At the r2SCAN+U+rVV10 level, Rb4MnBr6 in R-3c shows a bulk over shear modulus of 1.72, a longitudinal sound speed of 2.84 km/s, a transverse sound speed of 1.62 km/s, a mean sound speed of 1.80 km/s, a Debye temperature of 164 K and a minimum lattice thermal conductivity of 0.32 W/(m K).

According to r2SCAN+rVV10, TcCl4 in Pbca, orthorhombic has a bulk over shear modulus of 1.46, a longitudinal sound speed of 3.06 km/s, a transverse sound speed of 1.83 km/s, a mean sound speed of 2.03 km/s, a Debye temperature of 208 K and a minimum lattice thermal conductivity of 0.45 W/(m K).